GaPdAu2 (Fmmm) by DFT-r2SCAN -> average atomic basin volume of gold from Bader analysis 18.8 Å^3, average atomic basin volume of palladium from Bader analysis 15.8 Å^3, average atomic basin volume of gallium from Bader analysis 11.8 Å^3
La4Zn2Ga (R-3m) by r2SCAN+SOC -> density of states within about 0.2 eV of the Fermi energy 1.031 states/eV per atom